DFT results

Crystal & Symmetry & Case & Functional & Remark & Result \\
\hline
LiSrB$_3$S$_6$ & Cc & - & r2SCAN+rVV10 & - & crystallographic density D$_x$ 2.36 g/cm³; energy relative to the most stable decomposition products 8 meV/atom; E$_{coh}$ per atom 4.74 eV per atom \\
LuBiO4 & P2/c & (001) surface, 10.8 Å film & hybrid DFT (HSE06) & - & computed band-gap energy 2.56 eV \\
SrCu$_2$In$_3$ & Cmcm & - & DFT (r2SCAN) & - & first-neighbor distance r(Cu–In) 2.61 Å; first-neighbor distance r(Sr–In) 3.49 Å \\
LiSr$_3$FeO$_6$ & R$\bar{3}$c & - & r2SCAN+U shifted to the HSE06 gap & - & lowest photon energy with direct absorption coefficient α$_{dir}$ ≥ 1 μm⁻¹ 2.89 eV; computed E$_{onset}$ − E$_g$ 0.16 eV; lowest photon energy with direct absorption coefficient α$_{dir}$ ≥ 10 μm⁻¹ 3.03 eV; linear absorption coefficient (direct transitions, 589 nm) 0.00 per μm; photovoltaic efficiency limit of a 0.5 μm film from direct optical transitions 5.8 % \\
Mg$_2$Ni$_3$Ga & P6$_3$/mmc & - & DFT (r2SCAN) & - & mean net atomic charge of Mg from Bader analysis 1.58 e; mean net atomic charge of Ni from Bader analysis -0.96 e; mean net atomic charge of Ga from Bader analysis -0.26 e \\
(001)-oriented SrCa$_2$LaIr surface & P4/mmm & SrLa-terminated, with Ca$_2$Ir beneath and, on the other side, Ca$_2$Ir-terminated, with SrLa beneath & DFT (r2SCAN) & - & surface energy averaged over both terminations 0.58 J/m^2; mean direction-averaged surface stress (tensile positive) 0.8 N/m \\
(110)-oriented CuAl2-type FeGe$_2$ surface & - & - & DFT (r2SCAN) & - & specific surface energy 1.13 J/m^2 \\
C$_{10}$H$_6$Cl$_6$N$_2$O$_2$ & P$\bar{1}$ & - & r2SCAN+D3(BJ) & doubtful & directionally averaged hole effective mass (harmonic mean) 4.817 m0 \\
SrPdS$_2$ & Cmcm & - & DFT (r2SCAN) & elastically unstable & elastic stiffness C11 96.6 GPa; elastic stiffness C12 35.0 GPa; elastic stiffness C13 14.8 GPa; elastic stiffness C22 93.1 GPa; elastic stiffness C23 30.5 GPa; elastic stiffness C33 75.1 GPa \\
Hf$_2$Ti$_4$NiSb & Pm & - & hybrid DFT (HSE06) & - & computed band-gap energy 0.00 eV \\
RbYO$_2$ & P6$_3$/mmc & - & DFT (PBEsol) & without LO-TO splitting & highest phonon wavenumber at q = 0 (without LO–TO splitting) 502 1/cm \\
crystalline Ti$_3$MoC$_4$/a-ZrO$_2$ interface, interfacial oxygen 4.5 nm⁻² & - & - & DFT (r2SCAN) & a learned potential made the glass; this method failed its lab check & effective workfunction Φ$_{eff}$ 3.885 eV \\